{"compound": "tetragonal ordered SrS₀.₈Te₀.₂", "space_group": "I4/m, no. 87", "method": "DFT-PBEsol", "remark": "doubtful", "me* [m0]": 0.39}
{"compound": "NaMnO2", "space_group": "P2/c", "system": "-1.5% uniaxial strain along [001]", "method": "DFT-HSE06", "net spin moment [μB per atom]": 0.00}
{"compound": "monoclinic TiBa₂O₄", "space_group": "P2₁/c, no. 14", "method": "r2SCAN shifted to the HSE06 gap", "static index of refraction (electronic only)": 1.90, "electronic part of the relative permittivity (εel)": 3.63, "index of refraction n for 589 nm light": 1.94, "optical anisotropy Δn in the long-wavelength limit": 0.042, "birefringence Δn at 589 nm": 0.045, "Abbe number": 38, "experimental value": "refractive index 1.954 (at 589 nm, greatest principal value)"}
{"compound": "ScAu on top of InGaP₂(001)", "method": "r2SCAN with HSE06 band edges", "remark": "this method failed its lab check", "electron injection barrier [eV]": 0.70, "hole injection barrier [eV]": 1.04}